Calculated properties

tetragonal MgHg4S5 (I-4m2, No. 119), neutral sulfur vacancy (VS), site 2c at 0 0.5 0.25, S-rich; r²SCAN+rVV10; unrelaxed formation energy 2.08 eV; change of net moment 0.0 μB
tetragonal SrPt2ZnAl (I-4m2, No. 119), neutral strontium vacancy (VSr), Sr-rich; r²SCAN; unrelaxed formation energy 3.84 eV; change of net moment 0.0 μB
Y3InC (Pm-3m), neutral C vacancy, C-rich; r²SCAN; unrelaxed formation energy 1.97 eV
cotunnite-type calcium difluoride, neutral calcium vacancy (VCa), Ca-rich; r²SCAN; unrelaxed formation energy 15.31 eV; change of net moment 2 μB
monoclinic Cu5Sn2S7 (C2, No. 5), neutral copper vacancy (VCu), site 4c at 0.15 0.99 0.43, Cu-rich; r²SCAN; unrelaxed formation energy 1.10 eV; change of net moment 0.0 μB
velikite (Cu2HgSnS4), neutral mercury vacancy (VHg), Hg-rich; r²SCAN; unrelaxed formation energy 1.31 eV; change of net moment 0.0 μB
tetragonal Hf7ZrO16 (I-4m2, No. 119), neutral oxygen vacancy (VO), site 8i at 0.25 0 0.4, O-rich; r²SCAN; unrelaxed formation energy 6.59 eV; change of net moment 0.0 μB
Fe2AlB2 MAB phase, neutral boron vacancy (VB), B-rich; r²SCAN; unrelaxed formation energy 1.28 eV; change of net moment -2.7 μB
D019 Mn3Ga (P63/mmc, No. 194), neutral manganese vacancy (VMn), Mn-rich; r²SCAN; unrelaxed formation energy 1.12 eV; change of net moment -4.2 μB
rhombohedral CoSc7Br12 (R-3, No. 148), neutral bromine vacancy (VBr), site 18f at 0.02 0.59 0.66, Br-rich; r²SCAN+rVV10; unrelaxed formation energy 3.99 eV; change of net moment 1 μB
Fe7Co (Immm), neutral Fe vacancy, site 4j at 0.5 0 0.13, Fe-rich; r²SCAN; unrelaxed formation energy 2.49 eV; change of net moment -1.6 μB
cubic InGa3As4 (P-43m, No. 215), neutral arsenic vacancy (VAs), As-rich; r²SCAN+rVV10; unrelaxed formation energy 3.72 eV
tetragonal KGa3 (I-4m2, No. 119), neutral potassium vacancy (VK), site 2a at 0 0 0, K-rich; r²SCAN; unrelaxed formation energy 1.12 eV
monoclinic Sr2P2Se6 (P21/c, No. 14), neutral phosphorus vacancy (VP), P-rich; r²SCAN+rVV10; unrelaxed formation energy 5.55 eV; change of net moment 1 μB
tetragonal MgInAlSe4 (I-4, No. 82), neutral indium vacancy (VIn), In-rich; r²SCAN+rVV10; unrelaxed formation energy 5.24 eV
tetragonal AgCd2AlSe4 (I-42m, No. 121), neutral silver vacancy (VAg), Ag-rich; r²SCAN+rVV10; unrelaxed formation energy 1.32 eV
brannerite-type MgV2O6 (C2/m), neutral O vacancy, site 4i at 0.35 0 0.89, O-rich; r²SCAN; unrelaxed formation energy 5.67 eV; change of net moment 0.0 μB
monoclinic ZrCr5P3 (P21/m, No. 11), neutral phosphorus vacancy (VP), site 2e at 0.57 0.25 0.83, P-rich; r²SCAN; unrelaxed formation energy 4.10 eV; change of net moment 1.1 μB
orthorhombic BaAu2P4 (Fddd, No. 70), neutral phosphorus vacancy (VP), P-rich; r²SCAN; unrelaxed formation energy 2.80 eV
tetragonal NdHO (neodymium hydride oxide) (P4/nmm, No. 129), neutral oxygen vacancy (VO), O-rich; r²SCAN; unrelaxed formation energy 6.89 eV; change of net moment without 4f moments 0.0 μB
monoclinic Ti2GeSi (P21/m, No. 11), neutral titanium vacancy (VTi), site 2e at 0.36 0.25 0.69, Ti-rich; r²SCAN; unrelaxed formation energy 3.07 eV; change of net moment 0.0 μB
rhombohedral Rb4CdCl6 (R-3c, No. 167), neutral chlorine vacancy (VCl), Cl-rich; r²SCAN+rVV10; unrelaxed formation energy 4.38 eV; change of net moment 1 μB
L12 NbRu3 (Pm-3m, No. 221), neutral niobium vacancy (VNb), Nb-rich; r²SCAN; unrelaxed formation energy 4.86 eV
2H delafossite copper(I) aluminate, neutral aluminum vacancy (VAl), Al-rich; r²SCAN; unrelaxed formation energy 11.18 eV
Ti2GeSi3 (C2221), neutral Si vacancy, site 4b at 0 0.09 0.25, Si-rich; r²SCAN; unrelaxed formation energy 2.34 eV; change of net moment 0.0 μB
rhombohedral Mg4HgS5 (R3m, No. 160), neutral sulfur vacancy (VS), site 3a at 0 0 0.95, S-rich; r²SCAN; unrelaxed formation energy 2.95 eV; change of net moment 0.0 μB
beta-niobium subcarbide, neutral carbon vacancy (VC), site 1a at 0 0 0, C-rich; r²SCAN; unrelaxed formation energy 2.80 eV; change of net moment 0.0 μB
tetragonal CaNi2P2 (I4/mmm, No. 139), neutral phosphorus vacancy (VP), P-rich; r²SCAN; unrelaxed formation energy 3.13 eV; change of net moment 0.0 μB
gamma-trizinc bis(orthophosphate) (P21/c, No. 14), neutral phosphorus vacancy (VP), P-rich; r²SCAN; unrelaxed formation energy 16.39 eV; change of net moment 1 μB
monoclinic C2H6ClCuN7 (P21/c, No. 14), neutral nitrogen vacancy (VN), site 4e at 0.12 0.56 0.59, N-rich; r²SCAN+rVV10; unrelaxed formation energy -0.90 eV; change of net moment 1 μB
triclinic Te3SeO8 (P-1, No. 2), neutral oxygen vacancy (VO), site 2i at 0.32 0.36 0.07, O-rich; r²SCAN+rVV10; unrelaxed formation energy 2.71 eV; change of net moment 0.0 μB
orthorhombic CuAlSeS (I212121, No. 24), neutral sulfur vacancy (VS), S-rich; r²SCAN; unrelaxed formation energy 4.72 eV; change of net moment 0.0 μB